First-principles data

PBEsol predicts that RhMn [P4/mmm, No. 123] (remark: not the ground state) has a total spin moment of 1.18 μB/formula unit.
r²SCAN gives Mg2RhSi [F-43m] a magnetic moment per formula unit of 0.00 μB.
r²SCAN+rVV10 gives CdAlSbSe [Pca21, No. 29] a magnetic moment of 0.00 μB per formula unit.
rVV10 gives corundum-type Ti2O3 a magnetic moment per formula unit of 0.00 μB.
r²SCAN+U+rVV10 predicts that Rb3K3FeBr8 [C2/m, No. 12] has a magnetic moment per formula unit of 4.00 μB.
r²SCAN+U predicts that BeAl2VO6 [Pnma, No. 62] (remark: the magnetic order is undecided) has a magnetic moment of 1.0 μB/formula unit.
r²SCAN gives U2NpZrN4 [P2/m, No. 10] a magnetic moment of 0.00 μB/formula unit.
r²SCAN predicts that Ta3BeB5 [Amm2, No. 38] has a magnetic moment of 0.00 μB/formula unit.